{"compound": "Y6RuCu5", "space_group": "Cmmm", "method": "r2SCAN meta-GGA", "average Y Bader charge [e]": 1.51, "average Ru Bader charge [e]": -2.08, "average Cu Bader charge [e]": -1.40}
{"compound": "VWMoCr", "space_group": "F-43m", "method": "r2SCAN meta-GGA", "average V Bader charge [e]": 0.78, "average W Bader charge [e]": -0.53, "average Mo Bader charge [e]": -0.38, "average Cr Bader charge [e]": 0.13}
{"compound": "Ba(H2S)(SH)2", "space_group": "Pmc21", "method": "r2SCAN+rVV10", "average Ba Bader charge [e]": 1.53, "average H Bader charge [e]": 0.04, "average S Bader charge [e]": -0.56}
{"compound": "Ag3MnCr8S16", "space_group": "R3m", "method": "r2SCAN meta-GGA", "average Ag Bader charge [e]": 0.50, "average Mn Bader charge [e]": 1.27, "average Cr Bader charge [e]": 1.40, "average S Bader charge [e]": -0.87}
{"compound": "Y4Mg2C", "space_group": "Cmmm", "method": "r2SCAN meta-GGA", "average Y Bader charge [e]": 1.23, "average Mg Bader charge [e]": -1.22, "average C Bader charge [e]": -2.49}
{"compound": "Zr6Fe7Al16", "space_group": "Fm-3m", "method": "r2SCAN meta-GGA", "average Zr Bader charge [e]": 1.18, "average Fe Bader charge [e]": -2.54, "average Al Bader charge [e]": 0.67}
{"compound": "DyMn6Ge6", "space_group": "P6/mmm", "method": "r2SCAN meta-GGA", "average Dy Bader charge [e]": 1.51, "average Mn Bader charge [e]": 0.26, "average Ge Bader charge [e]": -0.51}
{"compound": "CaYIrO6", "space_group": "P-31c", "method": "r2SCAN meta-GGA", "average Ca Bader charge [e]": 1.65, "average Y Bader charge [e]": 2.25, "average Ir Bader charge [e]": 2.43, "average O Bader charge [e]": -1.06}
{"compound": "Ni4IrPt3", "space_group": "C2/m", "method": "r2SCAN meta-GGA", "average Ni Bader charge [e]": 0.41, "average Ir Bader charge [e]": -0.26, "average Pt Bader charge [e]": -0.45}
{"compound": "MnAm(SeO3)2Cl", "space_group": "P-1", "method": "r2SCAN+U", "average Mn Bader charge [e]": 1.56, "average Am Bader charge [e]": 2.21, "average Se Bader charge [e]": 2.08, "average Cl Bader charge [e]": -0.76, "average O Bader charge [e]": -1.19}
{"compound": "Ba2MgAu3", "space_group": "Fmmm", "method": "r2SCAN meta-GGA", "average Ba Bader charge [e]": 1.28, "average Mg Bader charge [e]": 1.17, "average Au Bader charge [e]": -1.24}
{"compound": "TiNbCP", "space_group": "P-6m2", "method": "r2SCAN meta-GGA", "average Ti Bader charge [e]": 1.64, "average Nb Bader charge [e]": 1.55, "average C Bader charge [e]": -1.90, "average P Bader charge [e]": -1.30}
{"compound": "NaBiWTeO8", "space_group": "I-4", "method": "r2SCAN meta-GGA", "average Na Bader charge [e]": 0.91, "average Bi Bader charge [e]": 2.16, "average W Bader charge [e]": 3.00, "average Te Bader charge [e]": 3.22, "average O Bader charge [e]": -1.16}
{"compound": "Na3YbTa4O12", "space_group": "Pm", "method": "r2SCAN meta-GGA", "average Na Bader charge [e]": 0.89, "average Yb Bader charge [e]": 1.76, "average Ta Bader charge [e]": 2.91, "average O Bader charge [e]": -1.34}
{"compound": "Ni9Se8", "space_group": "Fm-3m", "method": "r2SCAN meta-GGA", "average Ni Bader charge [e]": 0.37, "average Se Bader charge [e]": -0.42}
{"compound": "LaPdCu2Ga2", "space_group": "Cmmm", "method": "r2SCAN meta-GGA", "average La Bader charge [e]": 1.50, "average Pd Bader charge [e]": -0.80, "average Cu Bader charge [e]": -0.36, "average Ga Bader charge [e]": 0.01}